Simulation summary

Q: What does DFT (r2SCAN) give for δ-AuSn?
A: The upper band edge of the filled d manifold is -3.71 eV.